## CrVZrN<sub>3</sub> in P3m1, +1.5% equibiaxial strain in (0001)
PET-OMat-S (machine-learned potential) results
energy relative to the unstrained structure: 3.468 meV/atom
mean in-plane stress σ<sub>∥</sub> (positive = tensile): 3.567 GPa

## HgAsSb in P3m1, +1% biaxial strain in the (0001) plane
GGA-PBEsol results
remark: doubtful
energy relative to the unstrained structure: 1.077 meV/atom

## ThTlInF<sub>6</sub> in P-6, +3% equibiaxial strain in (0001)
PET-OMat-S (machine-learned potential) results
energy relative to the unstrained structure: 7.921 meV/atom
mean in-plane stress σ<sub>∥</sub> (positive = tensile): 2.223 GPa

## C<sub>4</sub>H<sub>10</sub>N<sub>2</sub>S<sub>4</sub> in P2<sub>1</sub>/c, shear strain of +1.5% between the [010] and [001] directions
rVV10 results
energy relative to the unstrained structure: 0.151 meV/atom
stress in shear: 0.265 GPa

## Bi<sub>2</sub>Se<sub>2</sub>Te in R3m, +1% equibiaxial strain in (0001)
GFN1-xTB (tight binding) results
energy relative to the unstrained structure: 1.042 meV/atom
mean in-plane stress σ<sub>∥</sub> (positive = tensile): 0.620 GPa

## SiGe in P63mc, +1% biaxial strain in the (10-10) plane
revTPSS results
energy relative to the unstrained structure: 2.402 meV/atom
mean in-plane stress σ<sub>∥</sub> (positive = tensile): 1.786 GPa

## indium(III) antimonide, under biaxial strain of +4.5% in the (111) plane, other dimensions fixed
PET-OMat-S (machine-learned potential) results
energy relative to the unstrained structure: 35.62 meV/atom
mean in-plane stress σ<sub>∥</sub> (positive = tensile): 3.179 GPa

## Cu<sub>2</sub>CdGeTe<sub>4</sub> in I-4, -1.5% equibiaxial strain in (001)
GGA-PBEsol results
energy relative to the unstrained structure: 2.647 meV/atom
mean in-plane stress σ<sub>∥</sub> (positive = tensile): -0.924 GPa

## HgBe<sub>3</sub>S<sub>3</sub>Se in R3m, +2% [11-20] uniaxial strain, lateral dimensions fixed
GGA-PBEsol results
energy relative to the unstrained structure: 2.648 meV/atom
uniaxial stress (tension positive): 2.413 GPa

## GeSi<sub>3</sub> in P-4m2, +2.4% [100] uniaxial strain
Tersoff (force field) results
energy relative to the unstrained structure: 5.244 meV/atom
uniaxial stress (tension positive): 3.420 GPa

## Al<sub>2</sub>BP<sub>3</sub> in I-4m2, shear strain of +4.5% between the [001] and [110] directions
GGA-PBEsol results
energy relative to the unstrained structure: 7.481 meV/atom
stress in shear: 3.093 GPa

## PdPt4Ni3 in I4/mmm, +1.5% biaxial strain in the (110) plane
PET-OMat-S (machine-learned potential) results
energy relative to the unstrained structure: 6.297 meV/atom
mean in-plane stress σ<sub>∥</sub> (positive = tensile): 4.799 GPa